First-principles data

According to r²SCAN, MnFe2Co4Ge (I4/mmm) has a total spin moment of 15.00 μB per formula unit.
According to vdW-DF-cx, K2EuSiSe5 (P21/c) (remark: in its own antiferromagnetic order) has a total spin moment of 0.00 μB per formula unit.
According to r²SCAN, Lu2MgTiO6 (C2/m) has a total spin moment of 0.00 μB per formula unit.
According to r²SCAN+U+rVV10, MnNbI6 (P-31m) (remark: the magnetic order is undecided) has a total spin moment of 4.0 μB per formula unit.
According to vdW-DF3-opt2, KBiTeS (R3m) has a total spin moment of 0.00 μB per formula unit.
At the r²SCAN+U level, CaCo3V4O12 (P1) shows a total spin moment of 0.00 μB per formula unit.
According to r²SCAN+rVV10, Ba2Mg3MnSb4 (P3m1) has a total spin moment of 0.00 μB per formula unit.
At the r²SCAN level, LiEuP (P63/mmc) shows a total spin moment of 7.00 μB per formula unit.